Simulation summary

VLaO4 (P2_1/c, #14)
functional: DFT (r2SCAN)
mean on site force constant (La): 155 N/m
mean on site force constant (V): 812 N/m
mean on site force constant (O): 231 N/m

YRbO2 (R-3m, #166)
functional: DFT (r2SCAN)
mean on site force constant (Rb): 53 N/m
mean on site force constant (Y): 225 N/m
mean on site force constant (O): 123 N/m

AgMnF4 (P21/c)
functional: r²SCAN+U
mean on site force constant (Ag): 57 N/m
mean on site force constant (Mn): 388 N/m
mean on site force constant (F): 111 N/m

CaAl2Se2S2 (Cccm)
functional: DFT (r2SCAN)
mean on site force constant (Ca): 43 N/m
mean on site force constant (Al): 194 N/m
mean on site force constant (Se): 131 N/m
mean on site force constant (S): 140 N/m

NbCaF6 (C2/m, #12)
functional: DFT (r2SCAN)
mean on site force constant (Ca): 148 N/m
mean on site force constant (Nb): 549 N/m
mean on site force constant (F): 99 N/m

ZnPdSr (Pnma, #62)
functional: DFT (r2SCAN)
mean on site force constant (Sr): 69 N/m
mean on site force constant (Pd): 52 N/m
mean on site force constant (Zn): 59 N/m

BaCr(PO4)2 (C2/m)
functional: r²SCAN+U
mean on site force constant (Ba): 79 N/m
mean on site force constant (Cr): 447 N/m
mean on site force constant (P): 917 N/m
mean on site force constant (O): 331 N/m

TiFe3O6 (P1, #1)
functional: r²SCAN+U
mean on site force constant (Fe): 209 N/m
mean on site force constant (Ti): 326 N/m
mean on site force constant (O): 193 N/m

BeCd4Te5 (I-4, #82)
functional: r²SCAN+rVV10
mean on site force constant (Cd): 78 N/m
mean on site force constant (Be): 89 N/m
mean on site force constant (Te): 112 N/m

ternesite (Ca5Si2O12S)
functional: DFT (r2SCAN)
mean on site force constant (Ca): 137 N/m
mean on site force constant (Si): 738 N/m
mean on site force constant (S): 1253 N/m
mean on site force constant (O): 299 N/m

HfZrS4 (C2/m)
functional: r²SCAN+rVV10
mean on site force constant (Hf): 184 N/m
mean on site force constant (Zr): 175 N/m
mean on site force constant (S): 133 N/m

Al2CrO5 (C2/c)
functional: r²SCAN+U
mean on site force constant (Al): 313 N/m
mean on site force constant (Cr): 448 N/m
mean on site force constant (O): 280 N/m